Computed values

With HSE06, we obtain for Pb₃C (#67) a formation energy of 0.98 eV per atom.